First-principles data

Task: estimate the r2SCAN meta-GGA result for InLa$_2$Rh$_4$Sn$_3$ [P$\bar{4}$m2, no. 115] (remark: metallic, and in good metals electrons carry most of the heat).
Answer: Pugh's ductility index (B/G) 4.49, speed of longitudinal sound waves 4.15 km/s, sound velocity v$_T$ (shear mode) 1.72 km/s, average sound velocity 1.95 km/s, Debye temperature (Θ$_D$) 207 K and minimum lattice contribution to the thermal conductivity 0.54 W/m-K

Q: What does r2SCAN meta-GGA give for CaH4As2O8 [P-1]?
A: The Pugh's ductility index (B/G) is 1.80, the speed of longitudinal sound waves is 4.89 km/s, the sound velocity v$_T$ (shear mode) is 2.77 km/s, the average sound velocity is 3.08 km/s, the Debye temperature (Θ$_D$) is 413 K and the minimum lattice contribution to the thermal conductivity is 1.2 W/m-K.